r2SCAN gives Cr3Si in Pm-3n (-3% biaxial strain in the (111) plane, other dimensions held) a minimum optical phonon frequency ω_min at the Γ point (imaginary modes negative) of 236.3 cm⁻¹. PBEsol predicts that YAuO2 in P63/mmc (-0.5% isotropic strain within the (0001) plane) has a minimum optical phonon frequency ω_min at the Γ point (imaginary modes negative) of 25.26 cm⁻¹, an isotropically averaged refractive index n(λ → ∞) of 2.396 and a birefringence (ne − no) of -0.142. HSE06 gives CsCu2F3 in Immm a minimum optical phonon frequency ω_min at the Γ point (imaginary modes negative) of 31.52 cm⁻¹. SevenNet-l3i5 (machine-learned potential) gives YCuNiB2C in I-4m2 a minimum optical phonon frequency ω_min at the Γ point (imaginary modes negative) of 101.6 cm⁻¹. r2SCAN predicts that Zn2STe in R3m (applied [0001]–[1-100] shear of +1.8%) has a minimum optical phonon frequency ω_min at the Γ point (imaginary modes negative) of 36.86 cm⁻¹. PET-MAD-S 1.6 (machine-learned potential) gives HgZrF6 in R-3 (remark: doubtful: it relaxed to a cell whose proportions differ from the given one's by over 8%) a minimum optical phonon frequency ω_min at the Γ point (imaginary modes negative) of 77.58 cm⁻¹. HSE06 predicts that Zr2TiAu in P4/mmm has a minimum optical phonon frequency ω_min at the Γ point (imaginary modes negative) of 90.60 cm⁻¹. PBEsol gives PdPtNi2GeSi in P4mm ([110] axis strained uniaxially by -0.8%) a minimum optical phonon frequency ω_min at the Γ point (imaginary modes negative) of 93.47 cm⁻¹. vdW-DF2 predicts that SrO2 (strontium peroxide) in Immm has a minimum optical phonon frequency ω_min at the Γ point (imaginary modes negative) of 180.1 cm⁻¹. r2SCAN predicts that TiTa2C2 in Immm (fixed HfTa2C2 cell) has a minimum optical phonon frequency ω_min at the Γ point (imaginary modes negative) of 134.1 cm⁻¹. r2SCAN predicts that rhombohedral potassium iodate in R3m has a minimum optical phonon frequency ω_min at the Γ point (imaginary modes negative) of 86.01 cm⁻¹. r2SCAN gives Sn2Si3C3 in Pm (fixed Ge2Si3C3 cell) a minimum optical phonon frequency ω_min at the Γ point (imaginary modes negative) of 82.28 cm⁻¹. EAM (force field) gives TiTa2W8 in C2/m a minimum optical phonon frequency ω_min at the Γ point (imaginary modes negative) of 95.43 cm⁻¹. r2SCAN gives InGa3Al3Sb7 in R3m a minimum optical phonon frequency ω_min at the Γ point (imaginary modes negative) of 26.35 cm⁻¹ and a κph ∥ c at 300 K of 10.84 W m⁻¹ K⁻¹. PBEsol predicts that Pd3Al5 in Pmmm has a minimum optical phonon frequency ω_min at the Γ point (imaginary modes negative) of 53.32 cm⁻¹. PBEsol gives BaTlO6I in P312 a minimum optical phonon frequency ω_min at the Γ point (imaginary modes negative) of 61.47 cm⁻¹.